Nb2WTiSi4 (Pmm2) was studied in PBEsol, where its Debye temperature Θ$_D$ from the average sound velocity equals 368.6 K. Within r2SCAN, TaV2P (Cmcm) is found to have a reflectance (λ = 450 nm) of 52 %, a reflectance (λ = 550 nm) of 53 %, a reflectance (λ = 633 nm) of 55 % and a reflectance (λ = 650 nm) of 55 %. ordered Sr$_{0.5}$Ca$_{0.5}$O (#164) was studied in r2SCAN, where its theoretical bandgap energy equals 3.57 eV. KNa$_2$TlBr$_3$Cl (#6) was studied in r2SCAN, where its V/N equals 30.2 Å³/atom.